trigonal Cs3Ca2MgCl9 [No. 164] | r2SCAN+rVV10 | conventional cell volume: 433.9 Å³ | number of atoms in the cell: 15
KTl2TaS4 [Pmn21] | r2SCAN+rVV10 | conventional cell volume (Z = 2): 504.5 Å³